Simulation summary

| crystal | space group | case | method | result |
|---|---|---|---|---|
| Ba3NiO4 | No. 167 | (0001) biaxial strain, ε = +0.5% | HLE16 | calculated electronic band gap 0.86 eV |
| Ti2Sn(001) slab | No. 139 | 9.0 Å thick layer | r²SCAN+SOC | γ_surf 2.76 J/m² |